| formula | space group | functional | cell volume [Å³] | number of formula units Z | volume per atom [Å³] |
|---|---|---|---|---|---|
| TiTaFe₂ | Fm3̄m | SevenNet-l3i5 (machine-learned potential) | 219.3 | 4 | 13.71 |